Calculated properties

With HSE06+BSE, we obtain for NaZnIrH6 (F-43m) an optical gap (lowest bright exciton) of 4.242 eV and a n(589 nm) with excitonic effects of 2.522.